First-principles data

## monoclinic PtTe5 (space group P2/m)
HSE06 with spin-orbit coupling results
decrease in the HSE06 bandgap on including SOC: 0.00 eV